1. monoclinic Li17Sr2 (#12): r²SCAN calculated density 1.02 g/cm^3, E_hull (compound itself excluded from the hull) 10 meV/atom, cohesive energy per atom 1.59 eV atom⁻¹, electronic density of states at the Fermi level N(EF) 0.49 per eV per atom
2. SrCu2Sb2 (P-3m1): PBEsol calculated density 6.384 g/cm^3, mean nearest-neighbor separation 2.710 Å, lattice constant a 4.418 Å, c-axis length 7.052 Å, mean distance between the copper site and the 4 closest atoms 2.575 Å